Computed values

Formula & Space group & Case & Functional & Remark & Result & measured \\
\hline
Y2Zr4Ga3C3 & C2/c & - & r2SCAN & - & calculated band-gap energy 0.0 eV & - \\
K$_{4}$CuSi$_{2}$O$_{7}$ & P$\bar{1}$, No. 2 & - & r2SCAN+U & - & V/N 17 A^3/atom & - \\
SrMgRh$_{2}$Ge$_{2}$ & P$\bar{3}$m1, No. 164 & - & r2SCAN & - & V/N 19 A^3/atom & - \\
Na4FeIn3O8 & R-3m & - & r2SCAN+U shifted to the HSE06 gap & - & long-wavelength index of refraction 1.89; electronic contribution to the dielectric constant 3.58; index of refraction at 589 nm 1.94; long-wavelength birefringence 0.104; double refraction for 589 nm light 0.118; reciprocal dispersive power 24 & - \\
Zr$_{5}$Cu$_{4}$Al & P4/mmm, No. 123 & - & r2SCAN & - & C$_{11}$ 156 GPa; C$_{12}$ 96.1 GPa; C$_{13}$ 107 GPa; C$_{33}$ 151 GPa; C$_{44}$ 48.4 GPa; C$_{66}$ 47.9 GPa & - \\
Hf$_{4}$GeSb$_{7}$ & Pm, No. 6 & - & r2SCAN & - & density of states at the Fermi energy including spin-orbit interaction 0.29 per eV per atom & - \\
Nb2CoNi3 & P63/mmc & - & r2SCAN+rVV10 & - & DOS within ~0.4 eV of E$_{F}$ 1.225 states/eV per atom; spin polarisation in the vicinity of the Fermi level 0.34 %; largest on-site spin moment 1.581 Bohr magnetons & - \\
AgAlSiSe4 & I-4 & - & r2SCAN+rVV10 and r2SCAN & - & electron Fröhlich parameter α$_{e}$ 0.434; electron polaron binding energy E$_{p}$ 15 meV; electron polaron effective mass 0.27 m0; α$_{h}$ 0.833; hole polaron stabilization energy 30 meV; polaronic hole mass 1.1 m0 & - \\
A15 Mo$_{3}$Ga & - & - & r2SCAN & - & modulus of elasticity in shear 127 GPa; Young's modulus 325 GPa; Poisson's ratio ν 0.28; crystallographic density D$_{x}$ 9.86 g cm⁻³; incompressibility K 244 GPa; universal anisotropy 0.16 & - \\
Ir$_{3}$Co$_{5}$ & Pmm2, No. 25 & - & MACE-MPA-0 (machine-learned potential) & - & V/N 12 A^3/atom & - \\
ZnSnF$_{6}$ & R$\bar{3}$, No. 148 & - & HSE06 & - & frequency of the lowest Γ-point optical mode (negative values denote imaginary frequencies) 80.73 cm-1 & - \\
Sc$_{3}$BSe$_{6}$ & Cmc2$_{1}$, No. 36 & - & r2SCAN & - & electron effective mass along a 0.42 m0; electron m* (∥ b) 1.9 m0; m$_{e}$* along c 3.4 m0 & - \\
Sr$_{3}$MoO$_{6}$ & R$\bar{3}$, No. 148 & neutral V$_{O}$ (site 1 of 2), calculated in a cell of 40 atoms & HSE06 & - & calculated maximum bandgap in the neighbourhood of the Fermi energy 2.348 eV; calculated energy gap between occupied and unoccupied states 1.488 eV; net spin magnetisation per cell 2 Bohr magnetons & - \\
amorphous Si84B16 oxide & - & - & r2SCAN+rVV10 & a learned potential made the glass & dens. 2.142 g cm⁻³; Young's modulus 55.685 GPa; average cation coordination number 3.826; mean bond length ⟨d⟩ 1.587 Å; E$_{form}$ -2.908 eV per atom & - \\
La$_{3}$NpO$_{7}$ & P$\bar{1}$, No. 2 & - & r2SCAN & - & V/N 16 A^3/atom & - \\
LaGaSn & P3m1, No. 156 & - & r2SCAN & - & distance between the nearest gallium and tin atoms 2.73 Å; distance between the nearest lanthanum and gallium atoms 3.09 Å & - \\
RbBaNbSe$_{4}$ & P2$_{1}$/m, No. 11 & - & r2SCAN+rVV10 & - & density of states effective mass for electrons 1.7 m0; effective density of states for electrons at T = 300 K 5.5e+19 per cm³; energy separation to the next conduction band 0.23 eV; m$_{h}$ 1.3 m0; valence-band density-of-states effective mass 3.4 m0; effective density of states for holes at T = 300 K 1.5e+20 per cm³ & - \\
Y$_{12}$Co$_{6}$In & Im$\bar{3}$, No. 204 & - & r2SCAN & - & V$_{zz}$ at the Y nucleus -3.78 ×10²¹ V/m²; Y quadrupolar asymmetry parameter η$_{Q}$ 1; V$_{zz}$ at the Co nucleus -5.00 ×10²¹ V/m²; Co quadrupolar asymmetry parameter η$_{Q}$ 0.94; abs(C$_{Q}$) for Co 50.8 MHz; frequency of the uppermost Co NQR line 9.84 MHz & - \\
Ag$_{2}$PdO$_{2}$ & C2/m, No. 12 & (110) face, film thickness 11.3 Å & HSE06 & - & calculated lowest direct band-gap energy E$_{dir}$ 1.214 eV & - \\
In$_{6}$P$_{5}$As & P$\bar{4}$m2, No. 115 & - & PBEsol & - & V/N 26 A^3/atom & - \\
Ag2ZnP2O7 & P42/mnm & - & r2SCAN & - & O 2p PDOS per atom integrated over occupied states 5.1; DOS-weighted average of E − E$_{VBM}$ over occupied O 2p states -3.82 eV & - \\
BiOF & P2$_{1}$/c, No. 14 & - & r2SCAN shifted to the HSE06 gap & - & refractive index n$_{c}$ at 589 nm 2.08; refractive index at 589 nm normal to the bc plane 2.09; refractive index at 589 nm for light polarized along b 2.13 & BiOF (zavaritskite, P4/nmm): refractive index 2.213 (at 589 nm), refractive index 2.213 (at 589 nm, in the basal plane) \\
NaCeSe$_{4}$ & P4/nbm, No. 125 & - & r2SCAN+rVV10 & - & m$_{e}$* in the ab plane 0.59 m0; m$_{e}$* along c 23 m0 & - \\
TiNF & P4/nmm, No. 129 & - & r2SCAN & - & electron effective mass 0.39 m0 & - \\